First-principles data

MACE-MPA-0 (machine-learned potential) predicts that CoSbTe [Pmn2₁, no. 31] (remark: without LO-TO splitting) has a highest-frequency Γ mode without LO–TO splitting of 246 cm-1.
r²SCANh gives AlGaCdSiAs₄ [Pc, no. 7] (remark: without LO-TO splitting) a highest-frequency Γ mode without LO–TO splitting of 407 cm-1.